DFT results

When ZrNbCu2Si4 (P4mm) is calculated with r2SCAN meta-GGA, the unit cell volume is 117.5 Å³, the number of formula units Z is 1 and the volume per atom is 14.69 Å³.
We ran r2SCAN meta-GGA on β-PbO₂ (P4₂/mnm, tetragonal) and found that its unit cell volume (6 atoms) is 84.96 Å³.
When orthorhombic Al6 Fe1 Mn3 (Amm2, orthorhombic) is calculated with GGA-PBEsol, the unit cell volume (20 atoms) is 251.8 Å³ and the volume per atom is 12.59 Å³.
When tetragonal CaTiO₃ is calculated with GGA-PBEsol, the unit cell volume is 221.4 Å³ and the number of atoms in the cell is 20.